tetragonal GaCr₂V₃ in P4/mmm, No. 123 was studied in r²SCAN, where its elastic stiffness constant C11 equals 217 GPa, its elastic stiffness constant C12 equals 54.7 GPa, its elastic stiffness constant C13 equals 81.7 GPa, its elastic stiffness constant C33 equals 243 GPa, its elastic stiffness constant C44 equals 64.7 GPa and its elastic stiffness constant C66 equals 87.2 GPa.
Within r²SCAN, Cu2PdSiS4 in I-42m is found to have a reflectivity at 450 nm of 14 %, a reflectivity at 550 nm of 11 %, a reflectivity at 633 nm of 8 % and a reflectivity at 650 nm of 14 %.
Within r2SCAN+rVV10, rhombohedral CeTl₂Br₆ in R3̄, No. 148 is found to have an average QTAIM charge of Tl of 0.73 e, an average QTAIM charge of Ce of 2.03 e and an average QTAIM charge of Br of -0.58 e.
α-hafnium (absolute temperature 300 K) was studied in r²SCAN (remark: metallic, and in good metals electrons carry most of the heat; the lattice part leaves out scattering by electrons, so may be too high), where its electronic thermal conductivity κe at 300 K estimated using the Wiedemann-Franz law equals 26 W/(m·K), its lattice thermal conductivity (κl) along [100] equals 18 W/(m·K), its κL along b equals 18 W/(m·K) and its κ_lat (c axis) equals 18 W/(m·K). Measurements on Hf (P63/mmc) find a thermal conductivity of 23 W/(m K) (hexagonal) and a thermal conductivity of 22 W/(m K) (hexagonal, 293 K).
tetragonal MgAg₂SiS₄ in I4̄2m, No. 121 was studied in r²SCAN, where its phonon free energy at 50 K equals 40 meV per atom, its phonon free energy at 100 K equals 36 meV per atom, its phonon free energy at 200 K equals 17 meV per atom, its phonon free energy at 298 K equals -12 meV per atom, its phonon free energy at 600 K equals -141 meV per atom and its phonon free energy at 1000 K equals -369 meV per atom.
monoclinic Ga₂S₅ in C2/m, No. 12 was studied in r2SCAN+D3(BJ), where its heat of formation equals -0.50 eV per atom.
Within r²SCAN, Sr2SiO4 in Fddd is found to have a static dielectric constant κ of 8.2.
Within HSE, Sr2La2MgMnO8 in Pmm2 is found to have a calculated band gap of 3.75 eV.
Within r2SCAN+rVV10, hexagonal YCu₅ (101̄0)/tetragonal NbPd₃ (001) is found to have a work of separation of 3.57 J m⁻², a closest atomic contact across the interface of 2.36 Å and a contact potential difference of -0.36 eV.
Sr2Ga2Al in Immm was studied in MACE-MPA-0 (machine-learned potential) (remark: doubtful: it relaxed to a cell whose proportions differ from the given one's by over 8%), where its shear modulus (VRH average) equals 18.69 GPa, its VRH-averaged elastic modulus E equals 47.22 GPa, its Poisson's ratio (Voigt–Reuss–Hill average) equals 0.263, its polycrystalline longitudinal sound velocity equals 3.782 km s⁻¹, its isotropic aggregate VS equals 2.144 km s⁻¹ and its Debye temperature from elastic constants equals 234.0 K.
Au2SeS in Cm was studied in r2SCAN+rVV10 and r2SCAN (remark: signs depend on the cell's orientation), where its piezo constant e11 equals -0.16 C/m², its piezo constant e12 equals -0.05 C/m², its piezo constant e13 equals -0.14 C/m², its piezo constant e15 equals -0.04 C/m², its piezo constant e24 equals -0.13 C/m² and its piezo constant e26 equals -0.13 C/m².
orthorhombic InHI in Immm, No. 71 was studied in DFT-LDA, where its calculated Eg^dir equals 1.220 eV.
Within r²SCAN, hexagonal triiron aluminide in P6₃/mmc, No. 194 is found to have a V/N of 12.2 Å³ per atom.
rhombohedral Sn₄Pt₂Ru in R3̄m, No. 166 was studied in r²SCAN, where its bulk resistivity times mean free path along the axis where the product is largest equals 28.9 ×10⁻¹⁶ Ω m².
BaPr2ZnS5 in I4/mcm was studied in r²SCAN, where its in-plane electron effective mass m*ab equals 0.38 m_e and its electron effective mass me* along the c direction equals 1.2 m_e.
Within r²SCAN, tetragonal palladium(II) oxychloride in I4₁/amd, No. 141 is found to have a bandgap pressure coefficient αP of 29.8 meV/GPa, a calculated V(dE_g/dV) of -1.62 eV, a calculated direct band gap deformation potential ∂Eg,dir/∂ln V of -1.53 eV and a K of 54.5 GPa.
Within r²SCAN, tetragonal Sn₂InLa₅ in I4/mcm, No. 140 is found to have a bulk resistivity times mean free path along the axis where the product is largest of 63.4 ×10⁻¹⁶ Ω m² and a current spin polarization of 19 %.
Al on Zr's site next to N on O's site in monoclinic ZrO2 in P21/c was studied in HSE (remark: the host may rearrange around Al_Zr–N_O(0)), where its Eb (energy cost of separating the pair) for neutral pair from neutral constituents equals 2.32 eV.
Within PET-OMat-S (machine-learned potential), tetragonal Al₃PAs₂ in I4̄m2, No. 119 is found to have a V/N of 22.6 Å³ per atom.
Within r²SCAN, glassy W₅₈Ni₂₈Si₁₄ (remark: a learned potential made the glass; this method failed its lab check) is found to have a thermal conductivity at 100 K of 1.89 W/(m·K), a thermal conductivity at 150 K of 2.70 W/(m·K), a thermal conductivity at 200 K of 3.48 W/(m·K), a thermal conductivity at 250 K of 4.25 W/(m·K), a thermal conductivity at 400 K of 6.56 W/(m·K) and a thermal conductivity at 500 K of 8.12 W/(m·K).
Within GGA-PBEsol, monoclinic Nb₂TiC₃ in C2/m, No. 12 is found to have an ω_log of 36.5 meV, a London magnetic penetration depth of the defect-free crystal of 43 nm, a superconducting coherence length in the clean limit of 109 nm, a Fermi-surface variation of the superconducting energy gap Δ of 29 % and a λ⟨ω²⟩ of 1311 meV².
paraelectric cesium dihydrogen phosphate was studied in r2SCAN+rVV10, where its binding energy per atom relative to free atoms equals 4.55 eV per atom.
Rb2CuVS4 in Fddd (on the r2SCAN+rVV10 structure) was studied in QSGW, where its calculated smallest valence-to-conduction band separation at the same k-point equals 3.17 eV.
orthorhombic Zn₅PtCa₂ in Cmcm, No. 63 was studied in r²SCAN (remark: metallic, and in good metals electrons carry most of the heat), where its Pugh's ratio B/G equals 3.13, its P-wave velocity VP equals 3.82 km s⁻¹, its S-wave velocity VS equals 1.81 km s⁻¹, its mean sound speed equals 2.04 km s⁻¹, its Debye temperature TD equals 227 K and its minimum lattice thermal conductivity equals 0.58 W/(m·K).